Calculated properties

crystal & space group & case & theory & remark & result \\
\hline
ScRuNiGe2 & I-4m2 & - & PBEsol & - & D(E) averaged from about 0.2 eV below to about 0.2 eV above E$_F$ 0.517 states/eV per atom \\
NiSi & - & (001) film, about 8 Å thick, with Co for the outermost Ni & HSE06 & - & E$_{vac}$ − E$_F$ 4.6 eV \\
amorphous Hf$_{0.74}$Y$_{0.15}$Ti$_{0.11}$O$_{1.925}$ & - & - & r²SCAN+rVV10 & a learned potential made the glass & mass per unit volume 8.38 g/cm^3 \\
Y$_6$CoBr$_{10}$ (001) surface & No. 2 & 8.4-Å-thick slab & HSE06 & - & E$_{vac}$ − E$_{CBM}$ 3.4 eV \\
AgNbMoO$_6$ & No. 163 & - & r2SCAN & - & Mo-site V$_{zz}$ 0.159 ×10²¹ V/m²; asymmetry parameter of the electric field gradient at Mo 0.00; magnitude of the Mo quadrupole coupling constant 0.084 MHz; highest Mo NQR frequency 0.025 MHz; O-site V$_{zz}$ 2.66 ×10²¹ V/m²; asymmetry parameter of the electric field gradient at O 0.41 \\
ordered Ga$_{0.8}$Al$_{0.2}$Sb & No. 160 & - & r²SCAN+rVV10 & - & Bader volume averaged over Ga sites 20.7 Å3; Bader volume averaged over Al sites 10.0 Å3; Bader volume averaged over Sb sites 38.7 Å3 \\
AgAu$_4$I$_4$Cl & No. 24 & - & HSEsol & - & magnetic moment per atom 0.0 μ_B/atom \\
A-La$_2$O$_3$ & - & oxygen–lanthanum divacancy (Va$_\text{O}$–Va$_\text{La}$) & HSE06 & the host may rearrange around v_La–v_O(0); the host may rearrange around v_La(0) & complex binding energy (isolated defects minus complex) for neutral pair from neutral constituents 5.83 eV \\
Cr$_4$AgZnTe$_8$ & No. 216 & - & PBEsol & - & minimum optical phonon frequency ω$_{min}$ at the Γ point (imaginary modes negative) 62.73 cm^-1 \\
RbSnSeS$_2$ & No. 2 & 119Sn Mössbauer spectrum & r²SCAN+rVV10 & - & Sn Mössbauer isomer shift with respect to CaSnO$_3$ or SnO$_2$ 1.27 mm/s; Mössbauer quadrupole splitting of tin 0.53 mm/s; Sn-site V$_{zz}$ -6.04 ×10²¹ V/m²; asymmetry parameter of the electric field gradient at Sn 0.61 \\
Ba$_2$Rh$_5$Ge$_4$ & No. 69 & - & r2SCAN & - & n(Ge 4p) per atom summed over filled states 2.8; mean energy of the filled germanium 4p states measured from the Fermi level -3.65 eV \\
YSI & No. 59 & - & r²SCAN+rVV10 & - & E$_f$ -2.1 eV per atom \\
C$_6$H$_8$BKN$_4$ & No. 36 & - & r²SCAN+rVV10 & without LO-TO splitting & highest phonon wavenumber at q = 0 (without LO–TO splitting) 3243 cm^-1 \\
NbSbF$_{10}$ & No. 2 & - & GW (G₀W₀@r²SCAN) & - & calculated band gap E$_g$ 9.8 eV \\
W3Ta2C5 & P-6m2 & - & PBEsol & - & D(E) averaged from about 0.2 eV below to about 0.2 eV above E$_F$ 0.417 states/eV per atom; VRH shear modulus G 230.7 GPa; Young's modulus E in the Hill approximation 571.7 GPa; elastic constant C$_{11}$ 637.2 GPa; elastic constant C$_{12}$ 229.8 GPa; elastic constant C$_{13}$ 167.2 GPa \\
Mg$_2$Zn$_3$S$_4$Te (11-20) surface & No. 160 & 7.9-Å-thick slab & WC & - & E$_{vac}$ − E$_{CBM}$ 3.3 eV \\